Computed values

Task: estimate the GGA-PBE result for U2Ti (P6/mmm, #191).
Answer: unit cell volume (Z = 1) 55.56 Å³ and volume per atom 18.52 Å³

Q: What does GGA-PBEsol give for AlLaSn (I4/mmm, #139)?
A: The volume of the conventional unit cell is 310.7 Å³ and the number of formula units Z is 4.

Q: What does HSE give for zircon-type TbVO4?
A: The unit cell volume (24 atoms) is 321.8 Å³.

Q: What does r²SCAN give for Si2Se (Cmcm, #63)?
A: The unit cell volume is 283.4 Å³ and the number of atoms in the cell is 12.